- K2TlScCl6 (space group R3, rhombohedral): r2SCAN+rVV10 shifted to the HSE06 gap refractive index at long wavelengths 1.73, electronic permittivity 3.01, refractive index at 589 nm 1.77, birefringence at long wavelengths 0.014, birefringence at 589 nm 0.014, Abbe number 27
- RbK3(TeO3)2 (space group P-3, trigonal): r2SCAN shifted to the HSE06 gap refractive index at long wavelengths 1.70, electronic permittivity 2.91, refractive index at 589 nm 1.74, birefringence at long wavelengths 0.095, birefringence at 589 nm 0.107, Abbe number 30
- Ca2AtBr3 (space group R-3m): r2SCAN shifted to the HSE06 gap+SOC refractive index at long wavelengths 1.85, electronic permittivity 3.41, refractive index at 589 nm 1.90, birefringence at long wavelengths 0.011, birefringence at 589 nm 0.010, Abbe number 25
- C16H15AgClN3 (space group P-1, triclinic): r2SCAN+rVV10 shifted to the HSE06 gap refractive index at long wavelengths 1.83, electronic permittivity 3.35, refractive index at 589 nm 1.89, birefringence at long wavelengths 0.375, birefringence at 589 nm 0.438, Abbe number 17
- CsUTaO6 (space group Imma): r2SCAN shifted to the HSE06 gap refractive index at long wavelengths 2.01, electronic permittivity 4.03, refractive index at 589 nm 2.07, birefringence at long wavelengths 0.022, birefringence at 589 nm 0.026, Abbe number 23
- Ca3PuO6 (space group R-3, rhombohedral): r2SCAN shifted to the HSE06 gap refractive index at long wavelengths 1.93, electronic permittivity 3.74, refractive index at 589 nm 1.98, birefringence at long wavelengths 0.037, birefringence at 589 nm 0.045, Abbe number 23
- PdTi2S6 (space group P-1, triclinic): r2SCAN+rVV10 shifted to the HSE06 gap refractive index at long wavelengths 3.46, electronic permittivity 12.0, refractive index at 589 nm 3.34, birefringence at long wavelengths 0.876, birefringence at 589 nm 1.915, onset of direct absorption at 1 per μm 1.27 eV
- MnGe(BO3)2 (space group R-3): r2SCAN+U shifted to the HSE06 gap refractive index at long wavelengths 1.79, electronic permittivity 3.21, refractive index at 589 nm 1.81, birefringence at long wavelengths 0.078, birefringence at 589 nm 0.081, Abbe number 59
- AgH3F4 (space group R-3c, rhombohedral): r2SCAN shifted to the HSE06 gap refractive index at long wavelengths 1.46, electronic permittivity 2.14, refractive index at 589 nm 1.47, birefringence at long wavelengths 0.037, birefringence at 589 nm 0.037, Abbe number 84
- β-LaSc3(BO3)4: r2SCAN shifted to the HSE06 gap refractive index at long wavelengths 1.82, electronic permittivity 3.30, refractive index at 589 nm 1.84, birefringence at long wavelengths 0.028, birefringence at 589 nm 0.029, Abbe number 49; vs expt.: LaSc3(BO3)4 (phase not stated): refractive index 1.8272 (single crystal, at 1000 nm, along y)
- K3HgF7 (space group Cm, monoclinic): r2SCAN shifted to the HSE06 gap refractive index at long wavelengths 2.11, electronic permittivity 4.44, birefringence at long wavelengths 0.923, birefringence at 589 nm 1.900, onset of direct absorption at 1 per μm 1.47 eV
- Cs2ZnNiF6 (space group R-3m): r2SCAN+U shifted to the HSE06 gap refractive index at long wavelengths 1.57, electronic permittivity 2.47, refractive index at 589 nm 1.58, birefringence at long wavelengths 0.006, birefringence at 589 nm 0.006, Abbe number 77
- K3YAc2S6 (space group C2/m, monoclinic): r2SCAN+rVV10 shifted to the HSE06 gap refractive index at long wavelengths 2.09, electronic permittivity 4.38, refractive index at 589 nm 2.18, birefringence at long wavelengths 0.095, birefringence at 589 nm 0.115, Abbe number 17
- SrGaAsO (space group P6_3mc, hexagonal): r2SCAN shifted to the HSE06 gap refractive index at long wavelengths 2.60, electronic permittivity 6.78, refractive index at 589 nm 3.02, birefringence at long wavelengths 0.516, birefringence at 589 nm 0.957, onset of direct absorption at 1 per μm 2.17 eV
- BaIn2SnBr6 (space group R3, rhombohedral): r2SCAN+rVV10 shifted to the HSE06 gap refractive index at long wavelengths 2.18, electronic permittivity 4.76, refractive index at 589 nm 2.32, birefringence at long wavelengths 0.013, birefringence at 589 nm 0.046, Abbe number 11
- RbKPtC2 (space group P3m1, trigonal): r2SCAN shifted to the HSE06 gap+SOC refractive index at long wavelengths 2.58, electronic permittivity 6.66, refractive index at 589 nm 3.09, birefringence at long wavelengths 1.581, birefringence at 589 nm 2.564, onset of direct absorption at 1 per μm 1.43 eV